Calculated properties

Within r²SCAN, Y2MgAg5 in I4/mmm is found to have an energy above hull of 89 meV/atom, a cohesive energy of 3.24 eV/atom, a states at Fermi level of 0.45 per eV per atom, an unenhanced Sommerfeld coefficient of 8.48 mJ/(mol K²) and a density of 7.40 g/cm³.
Within GGA-PBEsol, TiNiGe half-Heusler is found to have a mean linear thermal expansion coefficient at 300 K of 7.999 10⁻⁶/K, a mean Grüneisen parameter at 300 K of 1.499, a heat capacity at constant pressure at 300 K of 68.31 J/(mol K) and an entropy at 298.15 K of 76.26 J/(mol K).
W2IrPt in P4/mmm was studied in r²SCAN, where its lowest optical phonon at the zone centre (negative if imaginary) equals 89.05 cm⁻¹, its mean linear thermal expansion coefficient at 300 K equals 6.327 10⁻⁶/K, its thermal expansion coefficient across the c axis at 300 K equals 6.481 10⁻⁶/K, its thermal expansion coefficient along the c axis at 300 K equals 6.020 10⁻⁶/K, its mean Grüneisen parameter at 300 K equals 2.434 and its heat capacity at constant pressure at 300 K equals 98.52 J/(mol K).
ScRuGa in P-62m was studied in PBEsol+DMFT, where its electronic heat capacity coefficient γ equals 4.527 mJ/(mol K²).
TiAsTe4 in P2/m was studied in PBEsol+DMFT, where its electronic heat capacity coefficient γ equals 5.856 mJ/(mol K²).
Within r²SCAN, Ag5S in Cmmm is found to have an energy above hull of 77 meV/atom, a cohesive energy of 2.87 eV/atom, a states at Fermi level of 0.20 per eV per atom, an unenhanced Sommerfeld coefficient of 2.76 mJ/(mol K²) and a density of 9.08 g/cm³.
Ni5PdTe8 in F-43m was studied in r²SCAN, where its energy above hull equals 4 meV/atom, its cohesive energy equals 3.49 eV/atom, its states at Fermi level equals 0.53 per eV per atom, its unenhanced Sommerfeld coefficient equals 17.5 mJ/(mol K²), its density equals 7.55 g/cm³ and its formation energy with spin-orbit coupling equals -0.234 eV/atom.
Within r²SCAN, double perovskite Ba2InTaO6 is found to have a vibrational entropy (50 K) of 21 J/(mol K), a vibrational entropy (100 K) of 75 J/(mol K), a vibrational entropy (200 K) of 175 J/(mol K), a vibrational entropy (298 K) of 251 J/(mol K), a vibrational entropy (600 K) of 407 J/(mol K) and a vibrational entropy (1000 K) of 530 J/(mol K).
ScPd3Si2 in C2/m was studied in r²SCAN, where its energy above hull equals 48 meV/atom, its cohesive energy equals 5.09 eV/atom, its states at Fermi level equals 0.51 per eV per atom, its unenhanced Sommerfeld coefficient equals 7.26 mJ/(mol K²) and its density equals 7.35 g/cm³.
Within r2SCAN+rVV10, YPaS4 in C2/m is found to have an isochoric heat capacity (50 K) of 35.4 J/(mol K), an isochoric heat capacity (100 K) of 81.0 J/(mol K), an isochoric heat capacity (200 K) of 124.2 J/(mol K), an isochoric heat capacity (298 K) of 137.4 J/(mol K), an isochoric heat capacity (600 K) of 146.4 J/(mol K) and an isochoric heat capacity (1000 K) of 148.2 J/(mol K).
Within r²SCAN, BaPdAu in P-6m2 is found to have an energy above hull of 47 meV/atom, a cohesive energy of 3.87 eV/atom, a states at Fermi level of 0.34 per eV per atom, an unenhanced Sommerfeld coefficient of 2.40 mJ/(mol K²), a density of 8.94 g/cm³ and a formation energy with spin-orbit coupling of -0.680 eV/atom.
Within r²SCAN, HfTiMoRh in F-43m is found to have an energy above hull of 55 meV/atom, a cohesive energy of 6.04 eV/atom, a states at Fermi level of 0.77 per eV per atom, an unenhanced Sommerfeld coefficient of 7.28 mJ/(mol K²), a density of 10.88 g/cm³ and a formation energy with spin-orbit coupling of -0.513 eV/atom.
Within r²SCAN, La3Zn9Ga2 in Immm is found to have an energy above hull of 87 meV/atom, a cohesive energy of 2.57 eV/atom, a states at Fermi level of 0.54 per eV per atom, an unenhanced Sommerfeld coefficient of 17.6 mJ/(mol K²) and a density of 6.92 g/cm³.
Within PBEsol+DMFT, TiNi2Pt2 in P2/m (superlattice with 1/1 periodicity) is found to have an electronic heat capacity coefficient γ of 27.215 mJ/(mol K²).
Within PET-OMAD-S (machine-learned potential), Ti2VCN2 in I4/mmm is found to have a lowest optical phonon at the zone centre (negative if imaginary) of 220.1 cm⁻¹, a mean linear thermal expansion coefficient at 300 K of 5.375 10⁻⁶/K, a mean Grüneisen parameter at 300 K of 1.366, a heat capacity at constant pressure at 300 K of 107.64 J/(mol K) and an entropy at 298.15 K of 90.24 J/(mol K).
La2NiO4 in P42/ncm was studied in r2SCAN+U, where its vibrational entropy (50 K) equals 14.0 J/(mol K), its vibrational entropy (100 K) equals 49.7 J/(mol K), its vibrational entropy (200 K) equals 120.4 J/(mol K), its vibrational entropy (298 K) equals 175.0 J/(mol K), its vibrational entropy (600 K) equals 286.3 J/(mol K) and its vibrational entropy (1000 K) equals 372.4 J/(mol K).